DFT results

| crystal | symmetry | functional | result |
|---|---|---|---|
| La6Sb2PTe3 | C2/m | r2SCAN+rVV10 | cell volume V (Z = 2) 794.2 Å³ |
| As₂Cl₄ | No. 2 | rev-vdW-DF2 | cell volume V 171.2 Å³; number of atoms in the cell 6; volume per atom 28.53 Å³ |
| CNNbTa | No. 160 | PET-MAD-S 1.6 (machine-learned potential) | cell volume V (hexagonal axes, 12 atoms) 133.7 Å³ |
| NaPTeO5 | P-1 | r2SCAN+rVV10 | cell volume V (Z = 2) 204.8 Å³ |
| Al32Ge15SiS16 | P-4 | r2SCANh | cell volume V 1393 Å³; number of atoms in the cell 64 |
| Ge4SSe2Te | I-4m2 | GGA-PBEsol | cell volume V 353.3 Å³; number of formula units Z 2 |
| AlIrNiO₆ | No. 163 | r2SCAN+U | cell volume V (18 atoms) 178.0 Å³; volume per atom 9.890 Å³ |
| H₂LiPd | No. 123 | r²SCAN | cell volume V 31.24 Å³; number of atoms in the cell 4 |
| HfP₂ | No. 129 | r²SCAN | cell volume V (Z = 2) 98.68 Å³ |
| CInZr₂ MAX phase | - | r²SCAN | cell volume V 147.3 Å³; number of formula units Z 2 |
| Ti3Ni3Al2 | Pm | GGA-PBEsol | cell volume V 106.2 Å³; number of formula units Z 1 |
| Bi₂LaLu₅O₆ | No. 8 | HSE | cell volume V 518.5 Å³; number of formula units Z 2 |
| C₃Mo₂W | No. 38 | r²SCAN | cell volume V 124.4 Å³; number of atoms in the cell 12 |
| HfO₇Si₂V | No. 5 | GGA-PBEsol | cell volume V 253.1 Å³; number of formula units Z 2 |
| Cu₂FePt | No. 119 | r²SCAN | cell volume V 102.3 Å³; number of formula units Z 2 |
| beta-Ge₃N₄ | - | r2SCAN+D3 | cell volume V 171.4 Å³; number of atoms in the cell 14 |